{"compound": "YZr4O9", "space_group": "P1", "method": "GW (G₀W₀@r2SCAN)", "VBM splitting between the two spin channels [eV]": 4.45, "separation of the spin-resolved conduction band edges Ec↑ and Ec↓ [eV]": 0.00, "quasiparticle weight at the valence band maximum": 0.73, "quasiparticle weight at the conduction band minimum": 0.76}